{"compound": "LaPd4Ga6", "space_group": "P-6m2, #187", "method": "r²SCAN", "mean Bader basin volume V_Bader of La [Å^3]": 21.9, "mean Bader basin volume V_Bader of Pd [Å^3]": 19.5, "mean Bader basin volume V_Bader of Ga [Å^3]": 15.0}
{"compound": "La2Pt6AlSi", "space_group": "Pmmn, #59", "method": "r²SCAN", "mean Bader basin volume V_Bader of La [Å^3]": 20.6, "mean Bader basin volume V_Bader of Pt [Å^3]": 23.5, "mean Bader basin volume V_Bader of Al [Å^3]": 6.2, "mean Bader basin volume V_Bader of Si [Å^3]": 10.4}
{"compound": "CuMoSbO6", "space_group": "P42nm, #102", "method": "r2SCAN+U", "mean Bader basin volume V_Bader of Cu [Å^3]": 8.8, "mean Bader basin volume V_Bader of Mo [Å^3]": 9.4, "mean Bader basin volume V_Bader of Sb [Å^3]": 9.0, "mean Bader basin volume V_Bader of O [Å^3]": 12.0}
{"compound": "C4H10Cl2NOP", "space_group": "P21/c, #14", "method": "r2SCAN+rVV10", "mean Bader basin volume V_Bader of C [Å^3]": 8.7, "mean Bader basin volume V_Bader of H [Å^3]": 6.7, "mean Bader basin volume V_Bader of P [Å^3]": 4.6, "mean Bader basin volume V_Bader of O [Å^3]": 19.0, "mean Bader basin volume V_Bader of N [Å^3]": 14.1, "mean Bader basin volume V_Bader of Cl [Å^3]": 32.1}
{"compound": "NiZnGe", "space_group": "I4/mmm", "method": "r²SCAN", "mean Bader basin volume V_Bader of Ni [Å^3]": 12.9, "mean Bader basin volume V_Bader of Zn [Å^3]": 14.6, "mean Bader basin volume V_Bader of Ge [Å^3]": 16.4}
{"compound": "C14H15N3O4", "space_group": "P-1, #2", "method": "r2SCAN+rVV10", "mean Bader basin volume V_Bader of C [Å^3]": 9.2, "mean Bader basin volume V_Bader of H [Å^3]": 5.0, "mean Bader basin volume V_Bader of O [Å^3]": 16.8, "mean Bader basin volume V_Bader of N [Å^3]": 13.7}
{"compound": "RbCd(NO2)3", "space_group": "R3", "method": "r²SCAN", "mean Bader basin volume V_Bader of Rb [Å^3]": 25.8, "mean Bader basin volume V_Bader of Cd [Å^3]": 14.4, "mean Bader basin volume V_Bader of N [Å^3]": 9.0, "mean Bader basin volume V_Bader of O [Å^3]": 14.5}
{"compound": "ScGa2", "space_group": "P6/mmm, #191", "method": "r²SCAN", "mean Bader basin volume V_Bader of Sc [Å^3]": 12.0, "mean Bader basin volume V_Bader of Ga [Å^3]": 20.2}
{"compound": "CaWB3", "space_group": "P21/m, #11", "method": "r²SCAN", "mean Bader basin volume V_Bader of Ca [Å^3]": 12.4, "mean Bader basin volume V_Bader of W [Å^3]": 15.6, "mean Bader basin volume V_Bader of B [Å^3]": 9.8}
{"compound": "Zr4PdAu", "space_group": "Cmmm", "method": "r²SCAN", "mean Bader basin volume V_Bader of Zr [Å^3]": 18.0, "mean Bader basin volume V_Bader of Pd [Å^3]": 23.1, "mean Bader basin volume V_Bader of Au [Å^3]": 25.5}
{"compound": "Rb3As2Br6Cl3", "space_group": "P-3m1, #164", "method": "r2SCAN+rVV10", "mean Bader basin volume V_Bader of Rb [Å^3]": 28.9, "mean Bader basin volume V_Bader of As [Å^3]": 15.1, "mean Bader basin volume V_Bader of Br [Å^3]": 36.4, "mean Bader basin volume V_Bader of Cl [Å^3]": 30.4}
{"compound": "GdAg2In", "space_group": "Fm-3m", "method": "r²SCAN", "mean Bader basin volume V_Bader of Gd [Å^3]": 17.7, "mean Bader basin volume V_Bader of Ag [Å^3]": 22.5, "mean Bader basin volume V_Bader of In [Å^3]": 22.9}
{"compound": "GdMn12", "space_group": "Imm2, #44", "method": "r²SCAN", "mean Bader basin volume V_Bader of Gd [Å^3]": 18.2, "mean Bader basin volume V_Bader of Mn [Å^3]": 15.9}
{"compound": "Ba2MgSnTe5", "space_group": "Cmc21, #36", "method": "r2SCAN+rVV10", "mean Bader basin volume V_Bader of Ba [Å^3]": 28.5, "mean Bader basin volume V_Bader of Mg [Å^3]": 7.7, "mean Bader basin volume V_Bader of Sn [Å^3]": 25.4, "mean Bader basin volume V_Bader of Te [Å^3]": 46.6}
{"compound": "Hf3NbC4", "space_group": "Cmmm", "method": "r²SCAN", "mean Bader basin volume V_Bader of Hf [Å^3]": 10.9, "mean Bader basin volume V_Bader of Nb [Å^3]": 11.2, "mean Bader basin volume V_Bader of C [Å^3]": 13.3}
{"compound": "V2O3(SO4)2", "space_group": "P21/c, #14", "method": "r²SCAN", "mean Bader basin volume V_Bader of V [Å^3]": 6.7, "mean Bader basin volume V_Bader of S [Å^3]": 3.4, "mean Bader basin volume V_Bader of O [Å^3]": 15.1}